DFT results

| crystal | symmetry | system | method | result | observed |
|---|---|---|---|---|---|
| CsPbF3 (100) on top of Ca2ZnN2 (001) | - | - | r2SCAN+rVV10 with HSE06 band edges | valence band offset ΔEv (positive if lower in Ca2ZnN2) -0.692 eV | - |
| 2H-moly disulfide | P6_3/mmc | - | r2SCAN and r2SCAN+rVV10 | static εr 12 | static permittivity 15.4 (2H, in the basal plane, infrared reflectivity) |
| tetragonal RhAuCu2 (110) surface | P4/mmm | 7.8 Å slab | r2SCAN meta-GGA | average distance from each atom to its closest neighbor 2.567 Å; slab thickness between the outermost nuclei 6.104 Å; separation of the closest pair of atoms 2.522 Å | - |
| orthorhombic KNa2GaO3 | Pnma | T/K = 300 | r2SCAN meta-GGA | lattice thermal conductivity along the a axis within a single 100 nm grain 1.4 W/(m·K); lattice thermal conductivity along the b axis within a single 100 nm grain 2.0 W/(m·K); κL ∥ c (within one 100 nm grain) 1.2 W/(m·K) | - |